- V4O9 (C2/m): r²SCAN+U net moment per formula unit 2.00 μB
- Mn3Zn3C (#57): PBEsol net moment per formula unit 0.00 μB
- TcO(SO4) (#15): r2SCAN net moment per formula unit 3.00 μB
- CrWN2 (P-6m2): revPBE (remark: another spin order may be lower) net moment per formula unit 1.30 μB
- HfCoIrZn (#216): r2SCAN net moment per formula unit 0.00 μB
- MnRh2In (#166): PBEsol net moment per formula unit 0.00 μB
- Pt3Au (#166): r2SCAN net moment per formula unit 0.00 μB
- Li2SiSe3 (Cmc21): r2SCAN net moment per formula unit 0.00 μB
- CeSi (#62): revPBE+D3 net moment per formula unit 0.67 μB
- CoPt6Ni5 (#71): PBEsol net moment per formula unit 7.74 μB
- KFe2OF5 (P4/mmm): r²SCAN+U net moment per formula unit 0.00 μB
- Ba2LuMn3O7 (#47): PBE+U (remark: another spin order may be lower) net moment per formula unit 13.48 μB
- UNi2P2 (I4/mmm): r2SCAN net moment per formula unit 0.00 μB
- BaNiF6 (#166): r²SCAN+rVV10 net moment per formula unit 0.00 μB
- NbVF6 (P312): r²SCAN+U net moment per formula unit 4.0 μB
- Ba2SrCaIn2Sb2O12 (P1): HSE06 net moment per formula unit 0.00 μB